First-principles data

We ran r²SCAN on Zn₂AlCr₃S₈ (R3̄m, No. 166) and found that its high-frequency edge of the phonon DOS is 420 cm⁻¹, its highest Γ-point LO phonon wavenumber is 411 cm⁻¹, its mean vibrational frequency is 254 cm⁻¹, its first-moment Debye temperature is 486 K, its maximum phonon gap width Δω_max is 0 cm⁻¹ and its zero-point energy is 47.2 meV atom⁻¹. We ran r²SCAN on ZnRuO₄ (P2/c, No. 13) and found that its Vzz(Zn) is -1.76 ×10²¹ V/m², its (Vxx − Vyy)/Vzz at the Zn site is 0.73, its magnitude of CQ(Zn) is 5.21 MHz, its max. NQR freq. (Zn) is 1.44 MHz, its Vzz(Ru) is -9.73 ×10²¹ V/m² and its (Vxx − Vyy)/Vzz at the Ru site is 0.08. When PbSe2 (I4/mcm) (at 0.5 GPa) is calculated with PBEsol, the atomic volume is 25.9 Å³/atom. When BaTeSe₂ (C222, No. 21) is calculated with r2SCAN+rVV10, the D(EF) with spin-orbit interaction is 0.18 per eV per atom. When BiAuO₃ (Pnma, No. 62) is calculated with r2SCAN+rVV10, the √⟨u²⟩ per Cartesian component for Bi at 0 K is 0.032 Å, the √⟨u²⟩ per Cartesian component for Au at 0 K is 0.030 Å and the √⟨u²⟩ per Cartesian component for O at 0 K is 0.056 Å. We ran r2SCAN+rVV10 shifted to the HSE06 gap on Sb₂TeSe₂ (R3̄m, No. 166) and found that its calculated onset–gap separation (E_onset − E_gap) is 0.10 eV, its threshold energy for direct absorption of 10 per micrometer is 1.17 eV, its direct absorption coefficient at 589 nm is 78 per μm and its photovoltaic efficiency limit of a 0.5 μm film from direct optical transitions is 22.2 %. We ran PBEsol on Pd₃PtGe₄ (Pm, No. 6) and found that its lowest Γ-point phonon frequency excluding acoustic modes (imaginary reported as negative) is 80.27 cm⁻¹. When HfZrCN (R3m, No. 160) is calculated with r²SCAN, the elastic constant C11 is 508 GPa, the elastic constant C12 is 124 GPa, the elastic constant C13 is 138 GPa, the elastic constant C33 is 482 GPa, the elastic constant C44 is 195 GPa and the elastic constant C14 is 12.6 GPa. We ran r²SCAN on Ba₂SrNbO₆ (P2₁/c, No. 14) and found that its elastic constant C44 is 39.0 GPa, its elastic constant C55 is 35.8 GPa, its elastic constant C66 is 51.1 GPa, its elastic constant C15 is -6.4 GPa, its elastic constant C25 is 14.2 GPa and its elastic constant C35 is -9.6 GPa. When MgZn3Al12 (P4/mmm) is calculated with r²SCAN, the 400–700 nm absorption cross section per volume of a sphere in water in the small-particle limit is 3.4 μm²/μm³ and the 700–1350 nm absorption cross section per volume of a sphere in water in the small-particle limit is 1.2 μm²/μm³. When C₁₅H₁₁Cl₂NO₂ (P1̄, No. 2) is calculated with r2SCAN+rVV10, the E above hull is 260 meV atom⁻¹, the cohesive energy (E_coh) is 5.14 eV atom⁻¹ and the mass density is 1.57 g/cm³. We ran phonons at Γ and the response to a field (r2SCAN) on In₆S₇ (hexaindium heptasulfide) (P2₁/m, No. 11) (temperature: 900, bands: hse06, carriers: holes, doping: 19) and found that its static dielectric constant εs (AMSET input) is 38.7 and its effective polar optical phonon energy ħω_po is 21 meV.